DFT results

At the PBEsol+DMFT level, a (100)-oriented PtV2Si2 surface [P4/mbm] (6.2 Å film) shows a coefficient of the T-linear term in the electronic heat capacity of 11.115 mJ/(mol K²).
According to r²SCAN+U, LaCrTeO6 [P-31c] has an equilibrium volume at 300 K of 13.51 A^3/atom, a ρ(300 K) of 5.66 g/cc, a bulk modulus K0 in the static approximation of 143 GPa, a bulk modulus at 0 K of 140 GPa, a bulk modulus at 300 K of 139 GPa and an isobaric heat capacity at 300 K of 167.4 J/(mol K).
According to r2SCAN meta-GGA, Cu3Mg [Pm-3m] has a hull distance of 71 meV/atom, a cohesion energy of 3.37 eV/atom, a density of states at the Fermi level of 0.30 per eV per atom, an unrenormalized Sommerfeld coefficient γ0 of 2.80 mJ/(mol K²) and a ρ of 6.90 g/cc.
At the PBEsol+DMFT level, PdNiSe2 [Pnnm] shows a coefficient of the T-linear term in the electronic heat capacity of 5.524 mJ/(mol K²).
According to r2SCAN meta-GGA, Al4AuPdBa2 [Amm2] has a hull distance of 11 meV/atom, a cohesion energy of 3.85 eV/atom, a density of states at the Fermi level of 0.49 per eV per atom, an unrenormalized Sommerfeld coefficient γ0 of 9.20 mJ/(mol K²), a ρ of 5.68 g/cc and a DFT+SOC formation energy of -0.620 eV/atom.
At the r2SCAN meta-GGA level, IrCo8 [I4/mmm] shows a vib. entropy (50 K) of 13.5 J/(mol K), a vib. entropy (100 K) of 67.5 J/(mol K), a vib. entropy (200 K) of 178.2 J/(mol K), a vib. entropy (298 K) of 258.3 J/(mol K), a vib. entropy (600 K) of 408.6 J/(mol K) and a vib. entropy (1000 K) of 522.0 J/(mol K).
According to PBEsol+DMFT, Cr3C2 (chrome carbide) [R-3c] has a coefficient of the T-linear term in the electronic heat capacity of 19.300 mJ/(mol K²).
At the PET-OMAD-S (machine-learned potential) level, α-quartz SiO2 [P3221] (at 1.5 GPa) shows a S at 298.15 K of 43.77 J/(mol K). Experimentally, SiO2 (quartz, P3121) at ambient pressure has a standard entropy of 42.1 J/(mol K) (298 K).
At the PBEsol+DMFT level, Pt2Co5 [C2/m] shows a coefficient of the T-linear term in the electronic heat capacity of 108.57 mJ/(mol K²).
According to r2SCAN meta-GGA, Rh2RuPaH [P4/mmm] has a hull distance of 12 meV/atom, a cohesion energy of 5.81 eV/atom, a density of states at the Fermi level of 0.55 per eV per atom, an unrenormalized Sommerfeld coefficient γ0 of 6.50 mJ/(mol K²), a ρ of 13.34 g/cc and a DFT+SOC formation energy of -0.653 eV/atom.
At the r2SCAN meta-GGA level, Ga2Zr [Cmmm] shows a vib. entropy (50 K) of 8.7 J/(mol K), a vib. entropy (100 K) of 33.3 J/(mol K), a vib. entropy (200 K) of 74.4 J/(mol K), a vib. entropy (298 K) of 102.0 J/(mol K), a vib. entropy (600 K) of 152.7 J/(mol K) and a vib. entropy (1000 K) of 190.8 J/(mol K).
At the PBEsol+DMFT level, SnIrCoMg [F-43m] (+1.5% biaxial strain in the (110) plane) shows a coefficient of the T-linear term in the electronic heat capacity of 12.276 mJ/(mol K²).
At the PBEsol+DMFT level, CrRu [Pm-3m] shows a coefficient of the T-linear term in the electronic heat capacity of 22.12 mJ/(mol K²).
According to PBEsol+DMFT, Zn3PdNi2 [P4/mmm] has a coefficient of the T-linear term in the electronic heat capacity of 6.366 mJ/(mol K²).
At the r2SCAN meta-GGA level, AlCo4La2Ge3 [P-4m2] shows a hull distance of 131 meV/atom, a cohesion energy of 4.63 eV/atom, a density of states at the Fermi level of 0.66 per eV per atom, an unrenormalized Sommerfeld coefficient γ0 of 15.6 mJ/(mol K²) and a ρ of 7.29 g/cc.
According to r2SCAN meta-GGA, PtNi4Se8 [C2/m] has a hull distance of 82 meV/atom, a cohesion energy of 3.72 eV/atom, a density of states at the Fermi level of 0.56 per eV per atom, an unrenormalized Sommerfeld coefficient γ0 of 17.0 mJ/(mol K²) and a ρ of 7.25 g/cc.
At the r²SCAN+rVV10 level, Ba2S3 [I41md] shows a heat capacity at 50 K and constant volume of 48.5 J/(mol K), a heat capacity at 100 K and constant volume of 85.5 J/(mol K), a heat capacity at 200 K and constant volume of 110.0 J/(mol K), a heat capacity at 298 K and constant volume of 117.0 J/(mol K), a heat capacity at 600 K and constant volume of 122.5 J/(mol K) and a heat capacity at 1000 K and constant volume of 124.0 J/(mol K).
According to r2SCAN meta-GGA, Ag4Mg5La [P4/mmm] has a hull distance of 44 meV/atom, a cohesion energy of 2.58 eV/atom, a density of states at the Fermi level of 0.49 per eV per atom, an unrenormalized Sommerfeld coefficient γ0 of 11.6 mJ/(mol K²) and a ρ of 5.63 g/cc.
At the PBEsol+DMFT at 600 K with a fixed double counting level, ZrVP [P-62m] (double counting: fixed, bands: pbesol, kelvin: 600) shows a percentage of magnetic-ion-derived states at the poorer edge of the DMFT gap Eg, reported as 0 if Eg is zero or set by a wide band of 0.00 % and an electronic heat capacity coefficient by DMFT of 16.8 mJ/(mol K²).
According to r²SCAN+rVV10, UAgNa2Se4 [P2/m] has a hull distance of 39 meV/atom, a cohesion energy of 3.91 eV/atom, a density of states at the Fermi level of 0.45 per eV per atom, an unrenormalized Sommerfeld coefficient γ0 of 8.40 mJ/(mol K²), a ρ of 6.08 g/cc and a DFT+SOC formation energy of -1.142 eV/atom.
At the a learned potential, harmonic, at constant volume, without any electrons' part, on a structure that the potential relaxed and DFT didn't level, AlZr2Si [Amm2] (element: Zr) shows a constant-volume heat capacity CV at 298 K (MLIP, harmonic approximation) of 88.0 J/(mol K).
According to r2SCAN meta-GGA, Pt4PdFeP [P4/mmm] has a hull distance of 8 meV/atom, a cohesion energy of 5.38 eV/atom, a density of states at the Fermi level of 0.24 per eV per atom, an unrenormalized Sommerfeld coefficient γ0 of 3.99 mJ/(mol K²), a ρ of 15.54 g/cc and a DFT+SOC formation energy of -0.373 eV/atom.
At the r2SCAN meta-GGA level, Ba3Ag2Ga2 [C2/m] shows a hull distance of 53 meV/atom, a cohesion energy of 2.85 eV/atom, a density of states at the Fermi level of 0.84 per eV per atom, an unrenormalized Sommerfeld coefficient γ0 of 13.79 mJ/(mol K²) and a ρ of 5.46 g/cc.
At the PET-OMAD-S (machine-learned potential) level, SnSi3 [Cmcm] shows a lowest zone-centre optic mode frequency (negative when imaginary) of 49.02 cm^-1, an orientation-averaged linear thermal expansion coefficient αL(300 K) of 3.440 ×10⁻⁶ K⁻¹, a mode-averaged Grüneisen parameter at T = 300 K of 0.478, an isobaric heat capacity Cp at T = 300 K of 85.60 J/(mol K) and a S at 298.15 K of 106.08 J/(mol K).